First-principles data

Within DFT-r2SCAN, Sn2Pt2CaBa in P-3m1, trigonal (remark: metallic, and in good metals electrons carry most of the heat) is found to have a bulk-to-shear modulus ratio of 2.36, a longitudinal sound velocity of 3.43 km/s, a shear wave velocity of 1.79 km/s, a mean acoustic wave velocity of 2.00 km/s, a θ_Debye of 201 K and a κL,min of 0.45 W/m·K.

Sn6TeSe5 in C2/m was studied in r2SCAN+rVV10, where its bulk-to-shear modulus ratio equals 1.90, its longitudinal sound velocity equals 3.80 km/s, its shear wave velocity equals 2.11 km/s, its mean acoustic wave velocity equals 2.35 km/s, its θ_Debye equals 232 K and its κL,min equals 0.49 W/m·K.